Computed values

Q: What does r²SCAN give for LaAg$_{5}$S$_{4}$ (#12)?
A: The calculated direct band gap deformation potential ∂E$_{g}$,dir/∂ln V is 1.38 eV and the bulk modulus under hydrostatic loading is 53.8 GPa.

Task: estimate the r²SCAN+rVV10 result for WMo$_{2}$Se$_{6}$ (#156).
Answer: calculated direct band gap deformation potential ∂E$_{g}$,dir/∂ln V -1.31 eV and bulk modulus under hydrostatic loading 34.7 GPa

Task: estimate the r²SCAN+rVV10 result for PtP2S6 (R3).
Answer: calculated direct band gap deformation potential ∂E$_{g}$,dir/∂ln V 0.67 eV and bulk modulus under hydrostatic loading 24.6 GPa

Task: estimate the r²SCAN result for Ag$_{6}$InF$_{12}$ (#148).
Answer: calculated direct band gap deformation potential ∂E$_{g}$,dir/∂ln V -0.76 eV, normalized volume derivative of the magnetic moment, (V/M)(dM/dV) 0.16 and bulk modulus under hydrostatic loading 64.3 GPa

Task: estimate the r²SCAN+rVV10 result for CuAl2Cl8 (P21/c).
Answer: calculated direct band gap deformation potential ∂E$_{g}$,dir/∂ln V 2.13 eV, normalized volume derivative of the magnetic moment, (V/M)(dM/dV) 0.05 and bulk modulus under hydrostatic loading 10.9 GPa

Q: What does r²SCAN+U give for SrVO$_{3}$ (#127)?
A: The calculated direct band gap deformation potential ∂E$_{g}$,dir/∂ln V is 4.15 eV, the normalized volume derivative of the magnetic moment, (V/M)(dM/dV) is 0.78 and the bulk modulus under hydrostatic loading is 178 GPa.